magnesium carbodiimide (MgCN2) [R3̄m] by GGA-PBEsol → entropy at 298.15 K 56.84 J/(mol K)
TiMnIrSn [F-43m] by PBEsol+DMFT → electronic heat capacity coefficient γ 0.712 mJ/(mol K²)
amorphous Ge38Se40Te22 by r²SCAN+rVV10 (remark: a learned potential made the glass) → vibrational entropy at 300 K 5.08 k_B per atom, zero-point energy 25.3 meV/atom
Ti2V4O9 [P-3c1] by r²SCAN+U → isochoric heat capacity (50 K) 16 J/(mol K), isochoric heat capacity (100 K) 81 J/(mol K), isochoric heat capacity (200 K) 212 J/(mol K), isochoric heat capacity (298 K) 280 J/(mol K), isochoric heat capacity (600 K) 346 J/(mol K), isochoric heat capacity (1000 K) 363 J/(mol K)
Mg2 Pd2 Zn3 [C2/m] by r²SCAN → energy above hull 63 meV/atom, cohesive energy 2.73 eV/atom, states at Fermi level 0.25 per eV per atom, unenhanced Sommerfeld coefficient 4.06 mJ/(mol K²), density 7.15 g/cm³
Hf1 Ir2 Mn1 [Fm3̄m] by r²SCAN → energy above hull 29 meV/atom, cohesive energy 6.77 eV/atom, states at Fermi level 0.19 per eV per atom, unenhanced Sommerfeld coefficient 1.80 mJ/(mol K²), density 16.17 g/cm³, formation energy with spin-orbit coupling -0.801 eV/atom
Ra3YbNb2O9 [P-3m1] by r²SCAN → energy above hull 0.0 meV/atom, cohesive energy 6.18 eV/atom, states at Fermi level 0.39 per eV per atom, unenhanced Sommerfeld coefficient 13.8 mJ/(mol K²), density 8.63 g/cm³, formation energy with spin-orbit coupling -3.192 eV/atom
Mg1 Pd2 Si1 [Pnma] by r²SCAN → energy above hull 15 meV/atom, cohesive energy 4.32 eV/atom, states at Fermi level 0.37 per eV per atom, unenhanced Sommerfeld coefficient 3.48 mJ/(mol K²), density 7.05 g/cm³